formula	symmetry	functional	bulk modulus [GPa]
rhombohedral Pb<sub>3</sub>Rh<sub>2</sub>Se<sub>3</sub>	R-3, rhombohedral	r²SCAN+rVV10	83